## Y3Rh2Au in P4/mmm
r²SCAN results
volume per atom: 21 Å³/atom

## Nb3B2 (100) (P4/mbm)/BaNiF6 (11-20) (R-3m)
r²SCAN+rVV10 results
minimum interfacial distance: 1.93 Å
interfacial dipole energy: -3.15 eV

## La2WCrC3 in Cm
r²SCAN results
D(EF) with spin-orbit interaction: 0.45 per eV per atom
atomisation energy per atom including spin-orbit effects: 6.14 eV per atom

## Cu2GaAlTe4 in I-4, T/K = 600
r²SCAN+rVV10 results
ω at 50% κph accumulation: 31 cm^-1
ω at 90% κph accumulation: 73 cm^-1

## YPSe in Pnma
r²SCAN results
bulk modulus K: 75 GPa

## Fdd2 PtF4(010) on C2/m Ga2O3(100)
r²SCAN+rVV10 results
W_sep: 0.271 J/m²
minimum interfacial distance: 2.02 Å
interfacial dipole energy: 2.14 eV

## Co7Cu in Fm-3m
r²SCAN+rVV10 results
E_f: 0.0 eV per atom

## Y4MgRuZn2 in R-3m
r²SCAN results
remark: metallic, and in good metals electrons carry most of the heat
bulk modulus divided by modulus of rigidity: 2.05
longitudinal wave velocity: 4.45 km/s
speed of sound (transverse waves): 2.42 km/s
mean sound velocity vm: 2.70 km/s
Debye temp.: 283 K
minimum lattice thermal conductivity: 0.64 W/(m K)

## WRu4 in I4/m
SevenNet-l3i5 (machine-learned potential) results
E_f: 0.0 eV per atom

## SrSc6Hf7N14 in R-3, (10-11) slab
r²SCAN results
work function: 2.4 eV

## TiN (100) (Fm-3m)/Li2AgSb (110) (F-43m), lattice match 2
r²SCAN+rVV10 with HSE06 band edges results
remark: this method failed a lab check: a barrier's change between two metals on one substrate
Schottky barrier Φn: 0.843 eV
Schottky barrier Φp: -0.178 eV

## chalcopyrite ZnGeP2
GGA-PBEsol results
frequency of the lowest Γ-point optical mode (negative values denote imaginary frequencies): 93.18 cm^-1

## vacancy-ordered double perovskite Cs2SnCl6, p-type carriers
r²SCAN+SOC results
Seebeck coefficient S at T = 300 K and doping concentration 1e+18 cm⁻³: 734 μV K⁻¹
Seebeck coefficient S at T = 300 K and doping concentration 1e+19 cm⁻³: 535 μV K⁻¹
Seebeck coefficient S at T = 300 K and doping concentration 1e+20 cm⁻³: 338 μV K⁻¹
Seebeck coefficient S at T = 300 K and doping concentration 1e+21 cm⁻³: 149 μV K⁻¹

## YScFe10 in Pmmm
r²SCAN results
Fe–Fe nearest-neighbor distance: 2.42 Å
nearest-neighbour Sc–Fe distance: 2.83 Å
nearest-neighbour Y–Fe distance: 2.94 Å

## cubic Laves phase TiCo2
r²SCAN results
reflectance (λ = 450 nm): 57 %
reflectance (λ = 550 nm): 52 %
reflectance (λ = 633 nm): 63 %
reflectance (λ = 650 nm): 64 %

## C7H2F4N2O in P21/c
r²SCAN+rVV10 results
mean Bader charge on carbon atoms: 0.79 e
mean Bader charge on hydrogen atoms: 0.54 e
mean Bader charge on oxygen atoms: -1.28 e
mean Bader charge on nitrogen atoms: -1.33 e
mean Bader charge on fluorine atoms: -0.67 e

## Cu4Au4Ge in I4/mmm
r²SCAN results
volume-specific absorption cross-section σ_abs/V of a small sphere in H₂O (400–700 nm): 22 μm²/μm³
volume-specific absorption cross-section σ_abs/V of a small sphere in H₂O (700–1350 nm): 2.3 μm²/μm³

## Ba2Ir5B4 in Fmmm
r²SCAN results
remark: metallic, and in good metals electrons carry most of the heat
bulk modulus divided by modulus of rigidity: 1.80
longitudinal wave velocity: 4.96 km/s
speed of sound (transverse waves): 2.80 km/s
mean sound velocity vm: 3.11 km/s
Debye temp.: 374 K
minimum lattice thermal conductivity: 0.96 W/(m K)

## MgCdZnSnS4 in I-4
LMBJ results
directionally averaged hole effective mass (harmonic mean): 0.880 m_e

## full-Heusler Ru2NbGa
r²SCAN results
shear modulus μ: 124 GPa
Young's modulus of elasticity: 319 GPa
Poisson ratio: 0.29
mass per unit volume: 10.4 g/cm3
bulk modulus (K): 252 GPa
universal anisotropy index A^U: 0.00

## Si2Te in Cmcm
r²SCAN results
lowest formation energy of an AB + BA antisite defect pair: 2.55 eV

## Y2SbTe in Fd-3m
r²SCAN results
remark: doubtful: it includes the strain energy of another functional's geometry
E_f: -1.5 eV per atom

## CdCr2GeO6 in R3, on the lattice of CdCr2SnO6
r²SCAN results
electron effective mass m*: 1.45 m_e

## Ba2Sr2Ca2H7Cl4F in Pccm
HSE results
theoretical Eg: 2.8 eV

## N-terminated ε-Fe2N-type Ta2N (11−21)–Au (111) interface
r²SCAN+rVV10 results
W_sep: 1.58 J/m²
interfacial work of adhesion (bounded above by 2γ of the metal): 1.58 J/m²
film–substrate separation: 1.91 Å

## HfTa2N in P4/nmm
the Boltzmann equation for a metal (on r²SCAN's electron-phonon coupling, with PBEsol's spin-orbit correction) results
r2SCAN electron mean free path at 300 K, including any spin-orbit correction: 3.5 nm
phonon-limited electrical resistivity at 300 K (r2SCAN, including any spin-orbit correction): 38.15 micro-ohm cm
r2SCAN square-wire resistivity ρ (w = 8 nm, T = 300 K, any SOC correction included): 44.7 micro-ohm cm
Drude momentum relaxation time of electrons at 300 K in r2SCAN, with any spin-orbit coupling correction included: 6.6 fs
ρ_max/ρ_min over crystal directions: 1.79
lowest principal resistivity ρ_min at 300 K (phonon scattering only): 32.53 micro-ohm cm

## SrNiIn in C2/m
r²SCAN results
size of the Ni NMR quadrupolar coupling CQ: 9.80 MHz
highest ν_NQR(Ni): 4.91 MHz
principal EFG component Vzz at the In site: 10.5 ×10²¹ V/m²
In quadrupolar asymmetry parameter ηQ: 0.06
size of the In NMR quadrupolar coupling CQ: 196 MHz
highest ν_NQR(In): 32.6 MHz

## PrMg (111) (Pm-3m)/GaF3 (0001) (R-3c)
r²SCAN+rVV10 with HSE06 band edges results
remark: this method failed a lab check: a barrier's change between two metals on one substrate; 4f levels left out
Schottky barrier Φn: 0.35 eV
Schottky barrier Φp: 7.42 eV

## Sr2RhAg3Sn4 in P-4m2
r²SCAN results
width of the hyperbolic frequency range: 0.00 eV
interband ε2 averaged over 800–2500 nm: 34

## Sc2AsTe in R-3m
r²SCAN results
average DOS within approximately ±0.2 eV of the Fermi level: 0.460 states/eV per atom
mean Fermi velocity ⟨vF⟩: 4.764 10⁵ m/s
directionally averaged bare plasma frequency: 3.751 eV
Drude plasma frequency for light polarized in the basal plane: 4.210 eV
intraband plasma energy for polarisation parallel to the c axis: 2.600 eV
ρ0λ averaged over transport directions: 18.20 10⁻¹⁶ Ω m²

## Li3TlTiS4 in P-43m, Tl(Li) center, optimal growth conditions for forming the defect
r²SCAN+rVV10 with HSE06 band edges results
remark: further charges may be stable
defect formation energy of the 0 charge state for EF at the valence band edge: 0.31 eV

## Ag2CuBr6 in P2_1/c
r²SCAN+U+rVV10 results
N_4d(EF) of Ag in states/(eV·Ag atom): 0.053
N_3d(EF) of Cu in states/(eV·Cu atom): 0.018
N_4p(EF) of Br in states/(eV·Br atom): 0.071